{"formula": "MgMnO2", "sg": "P3m1", "xc": "rigid-ion Morse (force field)", "remark": "not the ground state", "unit cell volume (4 atoms) [Å³]": 51.83, "volume per atom [Å³]": 12.96}